First-principles data

- LiFe2F6 (P42nm): r²SCAN+U conventional cell volume (18 atoms) 202.1 Å³